Simulation summary

Sb2TeSe2 in R3m, Mg on Sb's site by a hydrogen-like model (on r²SCAN+rVV10's band mass) (remark: a hydrogen-like estimate) → trap depth of the deepest defect level, relative to the nearest band edge 0.00 eV, Mg acceptor level above the valence band maximum 0.00 eV